Simulation summary

We ran r2SCAN+rVV10 on RbTlAsS3 in C2/m and found that its mean Bader basin volume (Rb) is 27.6 Å³, its mean Bader basin volume (Tl) is 32.9 Å³, its mean Bader basin volume (As) is 15.7 Å³ and its mean Bader basin volume (S) is 33.0 Å³. We ran r2SCAN on Ta3Ni4 in I4/mmm and found that its mean Bader basin volume (Ta) is 14.5 Å³ and its mean Bader basin volume (Ni) is 13.0 Å³. We ran r2SCAN+rVV10 on C2H8N2S2Zn2 in Pbca and found that its mean Bader basin volume (N) is 13.0 Å³, its mean Bader basin volume (H) is 5.3 Å³, its mean Bader basin volume (Zn) is 12.7 Å³, its mean Bader basin volume (C) is 7.7 Å³ and its mean Bader basin volume (S) is 28.4 Å³. We ran r2SCAN+rVV10 on C12H11IN2O in P-1 and found that its mean Bader basin volume (C) is 9.9 Å³, its mean Bader basin volume (H) is 6.4 Å³, its mean Bader basin volume (O) is 16.4 Å³, its mean Bader basin volume (N) is 13.6 Å³ and its mean Bader basin volume (I) is 47.0 Å³. When Ba5Nb2O9(O2) in C2/c is calculated with r2SCAN, the mean Bader basin volume (Ba) is 23.2 Å³, the mean Bader basin volume (Nb) is 8.9 Å³ and the mean Bader basin volume (O) is 14.4 Å³. We ran r2SCAN on Fr2YAgF6 in Fm-3m and found that its mean Bader basin volume (Fr) is 37.2 Å³, its mean Bader basin volume (Ag) is 19.5 Å³, its mean Bader basin volume (Y) is 12.1 Å³ and its mean Bader basin volume (F) is 15.8 Å³. We ran r2SCAN+rVV10 on La3Sb2As in Immm and found that its mean Bader basin volume (La) is 24.0 Å³, its mean Bader basin volume (Sb) is 43.9 Å³ and its mean Bader basin volume (As) is 38.1 Å³. When Ti4IrS8 in C2/m is calculated with r2SCAN, the mean Bader basin volume (Ti) is 9.0 Å³, the mean Bader basin volume (Ir) is 15.6 Å³ and the mean Bader basin volume (S) is 22.2 Å³. We ran r2SCAN on Ti3NbC2 in R-3m and found that its mean Bader basin volume (Ti) is 11.9 Å³, its mean Bader basin volume (Nb) is 18.6 Å³ and its mean Bader basin volume (C) is 13.1 Å³. We ran r2SCAN+rVV10 on C19H15N3OS in P2_1 and found that its mean Bader basin volume (C) is 10.5 Å³, its mean Bader basin volume (H) is 6.3 Å³, its mean Bader basin volume (O) is 17.2 Å³, its mean Bader basin volume (N) is 15.9 Å³ and its mean Bader basin volume (S) is 26.5 Å³. We ran r2SCAN on Ba3CaSb2O6 in P-3m1 and found that its mean Bader basin volume (Ba) is 24.5 Å³, its mean Bader basin volume (Ca) is 10.8 Å³, its mean Bader basin volume (Sb) is 24.8 Å³ and its mean Bader basin volume (O) is 14.6 Å³. We ran r2SCAN+rVV10 on Ca4PI5 in C2/m and found that its mean Bader basin volume (Ca) is 14.5 Å³, its mean Bader basin volume (P) is 40.8 Å³ and its mean Bader basin volume (I) is 50.1 Å³. We ran r2SCAN+rVV10 on AuAlTe2 in P42/m and found that its mean Bader basin volume (Au) is 33.0 Å³, its mean Bader basin volume (Al) is 8.2 Å³ and its mean Bader basin volume (Te) is 45.5 Å³. When La3Pd7Ga2 in I4/mmm is calculated with r2SCAN, the mean Bader basin volume (La) is 20.7 Å³, the mean Bader basin volume (Pd) is 21.5 Å³ and the mean Bader basin volume (Ga) is 15.0 Å³. We ran r2SCAN+rVV10 on KYI4 in C2/m and found that its mean Bader basin volume (K) is 23.0 Å³, its mean Bader basin volume (Y) is 16.1 Å³ and its mean Bader basin volume (I) is 53.5 Å³. When Ca16Mg12Pd in Cm is calculated with r2SCAN, the mean Bader basin volume (Ca) is 20.5 Å³, the mean Bader basin volume (Mg) is 46.0 Å³ and the mean Bader basin volume (Pd) is 54.4 Å³.